DFT results

## NaTl2Ni2F7 (I4/mmm)
r2SCAN+U results
d_NN(Ni–F): 1.96 angstrom
d_NN(Na–F): 2.75 angstrom
d_NN(Tl–F): 2.83 angstrom

## Hg₂Ta₂F₁₁ (C2/c)
r2SCAN results
d_NN(Ta–F): 1.85 angstrom
d_NN(Hg–Hg): 2.62 angstrom
d_NN(Hg–F): 2.64 angstrom

## Tl₂ZnBr₄ (P2₁/m)
r2SCAN+rVV10 results
d_NN(Zn–Br): 2.38 angstrom
d_NN(Tl–Br): 3.25 angstrom

## YRhAgAu (Pmmm)
r2SCAN results
d_NN(Ag–Au): 2.86 angstrom
d_NN(Y–Rh): 2.86 angstrom

## Pt₂RhGe (P4/mmm)
r2SCAN results
d_NN(Pt–Pt): 2.72 angstrom
d_NN(Rh–Ge): 2.72 angstrom

## K₃Ce₂ThSe₆ (C2/m)
r2SCAN+rVV10 results
d_NN(Th–Se): 2.94 angstrom
d_NN(Ce–Se): 3.02 angstrom
d_NN(K–Se): 3.28 angstrom

## SrPTe₃ (P2₁/c)
r2SCAN+rVV10 results
d_NN(P–P): 2.26 angstrom
d_NN(P–Te): 2.43 angstrom
d_NN(Sr–Te): 3.35 angstrom

## K3Y(AsO4)2 (P-3m1)
r2SCAN results
d_NN(As–O): 1.64 angstrom
d_NN(Y–O): 2.23 angstrom
d_NN(K–O): 2.50 angstrom

## Li₄P₂S₆ (P-3m1)
r2SCAN results
d_NN(P–S): 2.03 angstrom
d_NN(Li–S): 2.59 angstrom

## VP₂O₇ (Fdd2)
r2SCAN+U results
d_NN(P–O): 1.48 angstrom
d_NN(V–O): 1.58 angstrom

## Cu₄Au₄Sn (I4/m)
r2SCAN results
d_NN(Cu–Cu): 2.36 angstrom
d_NN(Cu–Au): 2.60 angstrom
d_NN(Cu–Sn): 2.92 angstrom

## Li₄SBr₂ (P4₁22)
r2SCAN results
d_NN(Li–S): 2.33 angstrom
d_NN(Li–Br): 2.60 angstrom

## Cs2Ac2HfS6 (C2/m)
r2SCAN+rVV10 results
d_NN(Hf–S): 2.58 angstrom
d_NN(Ac–S): 2.96 angstrom
d_NN(Cs–S): 3.47 angstrom

## In₃PaBr₇ (Cm)
r2SCAN+rVV10 results
d_NN(Pa–Br): 2.78 angstrom
d_NN(In–Br): 3.01 angstrom

## C₁₇H₁₅N₃O₄S (P-1)
r2SCAN+rVV10 results
d_NN(C–H): 1.08 angstrom
d_NN(O–N): 1.23 angstrom
d_NN(C–N): 1.31 angstrom
d_NN(C–C): 1.34 angstrom
d_NN(O–S): 1.43 angstrom

## Co2(AsO4)Cl (P21/m)
r2SCAN+U results
d_NN(As–O): 1.65 angstrom
d_NN(Co–O): 1.94 angstrom
d_NN(Co–Cl): 2.43 angstrom